Calculated properties

[r2SCAN] K2MgH3F in Immm: volume = 15.5 Å³ per atom